Simulation summary

Crystal; Symmetry; Theory; Result
SrCeAsP; #160; r2SCAN+rVV10 shifted to the HSE06 gap; "computed excess of the optical onset over the energy gap 0.43 eV; direct optical absorption onset E_onset at 10 μm⁻¹ 1.68 eV; direct-transition absorption coefficient α(589 nm) 43 per μm; ideal solar cell efficiency η (thickness L = 0.5 μm, direct absorption) 21.0 %"
ordered Rb1.5K0.5TlH3; #164; r²SCAN; enthalpy of formation -0.18 eV atom⁻¹
C15H10BrHgI2N3O; #11; r2SCAN+rVV10; mean Br Bader volume 37.9 Å^3
CuS2; R-3m; r²SCAN; "reflectivity for light of wavelength 450 nm 17 %; reflectivity for light of wavelength 550 nm 40 %; reflectivity for light of wavelength 633 nm 56 %; reflectivity for light of wavelength 650 nm 58 %"